compound & space group & theory & heat of formation [eV atom⁻¹] \\
\hline
GaLiCs$_{2}$As$_{2}$ & Pmm2 & DFT (r2SCAN) & -0.61 \\
Sc2CBrCl & P3m1 & r2SCAN+rVV10 & -1.70 \\
InLiI$_{4}$ & I$\bar{4}$ & DFT (PBE) & -0.77 \\
SnPtZr & F$\bar{4}$3m & r2SCAN+rVV10 & -1.15 \\
FeMgLiF$_{6}$ & P4$_{2}$nm & r2SCAN+U & -3.17 \\
Sn$_{5}$Nb$_{3}$Cs$_{2}$Br & P$\bar{6}$m2 & DFT (r2SCAN) & -0.42 \\
SnHgK$_{2}$S$_{4}$ & I$\bar{4}$2m & DFT (r2SCAN) & -0.88 \\
Cu$_{2}$AgGe & Fm$\bar{3}$m & PET-OMat-S (machine-learned potential) & 0.10 \\